I4/mcm TiSb2(101) on P3121 BaZnO2(10-10) was studied in r2SCAN+rVV10 with HSE06 band edges (remark: this method failed a lab check: a barrier's change between two metals on one substrate), where its n-SBH equals 1.40 eV and its p-SBH equals 2.58 eV.

Al/Si junction, Al(001) on Si(001), with substitutional N on the Si site at the interface (impurity sheet density 1.69×10¹⁴ cm⁻²) was studied in DFT (r2SCAN) (remark: another sort of site lies lower; a lone dopant may differ; an idealized interface; this method failed its lab check), where its electron SBH equals 0.43 eV and its Schottky barrier height to p-type material, φ_Bp equals 0.35 eV.

the hexagonal CrSb (10-10)/cubic CrN (100) interface was studied in r2SCAN+rVV10 with HSE06 band edges (remark: this method failed a lab check: a barrier's change between two metals on one substrate), where its n-SBH equals 0.62 eV and its p-SBH equals 1.00 eV.

Fe (110)/quartz-type SiO2 (0001) was studied in r2SCAN+rVV10 with HSE06 band edges, where its n-SBH equals 2.32 eV.

the hexagonal Zr (10-11)/SiC (110) (F-43m) interface was studied in r2SCAN+rVV10 with HSE06 band edges (remark: this method failed a lab check: a barrier's change between two metals on one substrate), where its n-SBH equals 0.77 eV and its p-SBH equals 1.46 eV.

Within r2SCAN+rVV10 with HSE06 band edges, P63/mmc Zr(10-10) on I222 Ag2BaSnSe4(010) (remark: this method failed a lab check: a barrier's change between two metals on one substrate) is found to have an n-SBH of 0.29 eV and a p-SBH of 0.58 eV.

Within r2SCAN+rVV10 with HSE06 band edges, the cubic LuS (100)/half-Heusler VFeSb (100) interface (remark: this method failed a lab check: a barrier's change between two metals on one substrate) is found to have an n-SBH of 0.73 eV and a p-SBH of 0.71 eV.

Within r2SCAN+rVV10 with HSE06 band edges, Rh (111)/TiO2-ended BaTiO3 (001) is found to have an n-SBH of 0.30 eV.